Calculated properties

Task: estimate the r2SCAN+rVV10 with HSE06 band edges result for the tetragonal BaHfN$_{2}$(001)/α-GaGeTe(0001) heterojunction.
Answer: valence offset (film less substrate) 0.23 eV and conduction offset (film less substrate) 1.57 eV

Q: What does r²SCAN give for Ag2MgF4 (space group Cmmm)?
A: The highest phonon frequency is 517 cm-1 and the highest longitudinal phonon frequency at gamma is 517 cm-1.

Task: estimate the HSE result for CuHg$_{2}$AlS$_{4}$ (space group I-4, tetragonal).
Answer: lattice thermal conductivity in its best direction at 300 K by the Boltzmann equation in HSE06 1.40 W/(m K)

Task: estimate the r²SCAN result for Pd$_{9}$Sb$_{2}$Te (space group P4/mmm, tetragonal).
Answer: unscreened plasma energy of free electrons 3.38 eV, lowest plasmon 13.81 eV, plasmonic quality −ε1/ε2 at 633 nm 0.20, sunlight absorbed by an opaque piece 39 %, daylight through a 10 nm film 18 % and width of hyperbolic range 0.00 eV

Q: What does PET-OMAD-S (machine-learned potential) give for Pb$_{2}$CdSn$_{3}$S$_{6}$ (space group C2/m, monoclinic)?
A: The volume is 24 Å³/atom.

Task: estimate the r²SCAN result for Sc2Se2S (space group Immm).
Answer: electron mass (along a) 0.28 m_e, electron mass (along c) 0.51 m_e and electron mass (along b) 2.0 m_e

Q: What does PBEsol+DMFT give for PtRhCuAl$_{3}$ (space group I4/mmm, tetragonal)?
A: The largest lasting moment of a d shell in the paramagnet is 0.075 μB, the largest instantaneous moment of a d shell is 1.093 μB and the mass enhancement of the quasiparticles is 1.051.

Task: estimate the GGA-PBEsol result for SnPb$_{5}$Si$_{2}$ (space group I-4, tetragonal).
Answer: density of states within about 0.4 eV of the Fermi level 0.202 states/eV per atom

Q: What does r2SCAN+rVV10 give for cubic TiN(100) with a tetragonal TaAs(001) overlayer, lattice match 2?
A: The shortest distance across is 2.15 Å.

Q: What does HSE give for a substitutional S impurity at the P site next to a Ga vacancy ($\mathrm{S_{P}}$–$\mathrm{V_{Ga}}$) in zinc-blende GaP (space group F-43m, cubic) (remark: another spin is within 0.1 eV)?
A: The net spin moment (charge 0) is 2 μB.

Task: estimate the r²SCAN result for Sc$_{4}$ZnC$_{2}$Sb (space group P-6m2, hexagonal).
Answer: mean Bader charge (Sc) 1.63 e, mean Bader charge (Zn) -1.02 e, mean Bader charge (C) -2.25 e and mean Bader charge (Sb) -1.02 e

Task: estimate the PET-OMat-S (machine-learned potential) result for Na2MgH4 (space group I4/mmm).
Answer: lowest optical phonon at the zone centre (negative if imaginary) 93.64 cm⁻¹